{"formula": "Ca5Mg4", "sg": "I4/mmm", "xc": "r²SCAN", "worst-axis resistivity scaling figure of merit ρ0 × λ [×10⁻¹⁶ Ω m²]": 23.7}
{"formula": "AlSc6P2Se3", "sg": "C2/m, no. 12", "xc": "r²SCAN", "worst-axis resistivity scaling figure of merit ρ0 × λ [×10⁻¹⁶ Ω m²]": 33.1}
{"formula": "Zn3Au2IrZr3", "sg": "P-62m, no. 189", "xc": "r²SCAN", "worst-axis resistivity scaling figure of merit ρ0 × λ [×10⁻¹⁶ Ω m²]": 40.3}
{"formula": "VFeSi", "sg": "Pnma", "xc": "r²SCAN", "worst-axis resistivity scaling figure of merit ρ0 × λ [×10⁻¹⁶ Ω m²]": 33.3}
{"formula": "Mg4RhIrSn2", "sg": "P-6m2", "xc": "r²SCAN", "worst-axis resistivity scaling figure of merit ρ0 × λ [×10⁻¹⁶ Ω m²]": 38.7}
{"formula": "Mg4Ag2In3", "sg": "P-1", "xc": "r²SCAN", "worst-axis resistivity scaling figure of merit ρ0 × λ [×10⁻¹⁶ Ω m²]": 13.9}
{"formula": "In3Ti3Zr", "sg": "P6_3/m, no. 176", "xc": "r²SCAN", "worst-axis resistivity scaling figure of merit ρ0 × λ [×10⁻¹⁶ Ω m²]": 41.2, "transport spin polarization Pt [%]": 0.0}
{"formula": "Ni2HgS3", "sg": "P-3m1, no. 164", "xc": "r²SCAN", "worst-axis resistivity scaling figure of merit ρ0 × λ [×10⁻¹⁶ Ω m²]": 55.3}
{"formula": "TaIr2Pd", "sg": "P4/mmm", "xc": "r²SCAN", "worst-axis resistivity scaling figure of merit ρ0 × λ [×10⁻¹⁶ Ω m²]": 11.7}
{"formula": "PtRhGd", "sg": "Imma, no. 74", "xc": "r²SCAN", "worst-axis resistivity scaling figure of merit ρ0 × λ [×10⁻¹⁶ Ω m²]": 13.3, "transport spin polarization Pt [%]": 4}
{"formula": "Au7MgBa2", "sg": "P-4m2, no. 115", "xc": "r²SCAN", "worst-axis resistivity scaling figure of merit ρ0 × λ [×10⁻¹⁶ Ω m²]": 18.7}
{"formula": "Cu2Pt9W", "sg": "P4/mmm, no. 123", "xc": "r²SCAN", "worst-axis resistivity scaling figure of merit ρ0 × λ [×10⁻¹⁶ Ω m²]": 13.7}
{"formula": "La3As2Te", "sg": "Immm, no. 71", "xc": "r²SCAN+rVV10", "worst-axis resistivity scaling figure of merit ρ0 × λ [×10⁻¹⁶ Ω m²]": 29.2}
{"formula": "GaCu14Mg", "sg": "Amm2, no. 38", "xc": "r²SCAN", "worst-axis resistivity scaling figure of merit ρ0 × λ [×10⁻¹⁶ Ω m²]": 9.94}
{"formula": "Co2Sn5", "sg": "C2/c", "xc": "r²SCAN", "worst-axis resistivity scaling figure of merit ρ0 × λ [×10⁻¹⁶ Ω m²]": 24.5}
{"formula": "MnTi3C2As2", "sg": "P3m1, no. 156", "xc": "r²SCAN", "worst-axis resistivity scaling figure of merit ρ0 × λ [×10⁻¹⁶ Ω m²]": 18.1, "transport spin polarization Pt [%]": -5}
{"formula": "Ag3IrSc4", "sg": "R-3m, no. 166", "xc": "r²SCAN", "worst-axis resistivity scaling figure of merit ρ0 × λ [×10⁻¹⁶ Ω m²]": 15.3}
{"formula": "Eu2Os3B5", "sg": "C2", "xc": "r²SCAN", "worst-axis resistivity scaling figure of merit ρ0 × λ [×10⁻¹⁶ Ω m²]": 50.3}
{"formula": "Zr6FeNi", "sg": "Amm2", "xc": "r²SCAN", "worst-axis resistivity scaling figure of merit ρ0 × λ [×10⁻¹⁶ Ω m²]": 44.1}
{"formula": "Sc3Ni2B2N3", "sg": "I4/mmm, no. 139", "xc": "r²SCAN", "worst-axis resistivity scaling figure of merit ρ0 × λ [×10⁻¹⁶ Ω m²]": 33.4}
{"formula": "TlPdYb", "sg": "P-62m, no. 189", "xc": "r²SCAN", "worst-axis resistivity scaling figure of merit ρ0 × λ [×10⁻¹⁶ Ω m²]": 20.3}
{"formula": "Pd3V", "sg": "P6_3/mmc, no. 194", "xc": "r²SCAN", "worst-axis resistivity scaling figure of merit ρ0 × λ [×10⁻¹⁶ Ω m²]": 16.9}
{"formula": "Zn6TiZr2", "sg": "P6/mmm, no. 191", "xc": "r²SCAN", "worst-axis resistivity scaling figure of merit ρ0 × λ [×10⁻¹⁶ Ω m²]": 25.8}
{"formula": "YHfZn4", "sg": "Pmmm", "xc": "r²SCAN", "worst-axis resistivity scaling figure of merit ρ0 × λ [×10⁻¹⁶ Ω m²]": 16.7}